compound & space group & functional & spontaneous electric polarisation (P$_{s}$) [μC cm⁻²] & ferroelectric switching barrier (upper bound) [meV atom⁻¹] & upper bound on the polar well depth [meV atom⁻¹] & upper bound on the theoretical polarization switching field [MV/cm] & nonpolar reference energy per atom above the polar state [meV atom⁻¹] \\
\hline
Mg$_{2}$InNbN$_{4}$ & Pmn2$_{1}$ & r2SCAN & 111 & 58.1 & 58.1 & 20.1 & 58.1 \\